Simulation summary

DFT-r2SCAN run on tetragonal B2FeMo2 [P4/mbm] finished: unit cell volume (Z = 2) = 105.2 Å³, volume per atom = 10.52 Å³
DFT-PBEsol run on tetragonal PtRh [P4/mmm] finished: unit cell volume = 28.48 Å³, number of atoms in the cell = 2
r2SCAN+rVV10 run on rhombohedral F6Se [R-3] finished: volume of the conventional unit cell (hexagonal axes, 21 atoms) = 269.2 Å³, volume per atom = 12.82 Å³
r2SCAN+SOC run on orthorhombic As3Ba4La4Sb [Amm2] finished: unit cell volume (24 atoms) = 838.0 Å³
BKS (force field) run on SiO2 [Ia-3d] finished: conventional cell volume (Z = 48) = 2545 Å³
SevenNet-l3i5 (machine-learned potential) run on orthorhombic CaCo2SbSi [Fmm2] finished: unit cell volume = 343.3 Å³, number of formula units Z = 4, volume per atom = 17.17 Å³
DFT-PBEsol run on monoclinic BaCaO6SrW [Cm] finished: cell volume V (20 atoms) = 282.7 Å³
DFT-r2SCAN run on orthorhombic Mn5Ni [Amm2] finished: volume of the unit cell (12 atoms) = 160.9 Å³, volume per atom = 13.41 Å³
MACE-MPA-0 (machine-learned potential) run on tetragonal LuNbO4 [P-4m2] finished: unit cell volume = 67.71 Å³, number of formula units Z = 1
DFT-PBEsol run on rhombohedral Ge4NP7 [R3] finished: unit cell volume (hexagonal axes, 36 atoms) = 587.0 Å³, volume per atom = 16.30 Å³
DFT-r2SCAN run on Zr3Mn4Ge4 [Immm] finished: volume of the unit cell = 366.7 Å³, number of atoms in the cell = 22
rev-vdW-DF2 run on monoclinic PtTe4Ti [P2/m] finished: unit-cell volume = 159.9 Å³, number of formula units Z = 1, volume per atom = 26.65 Å³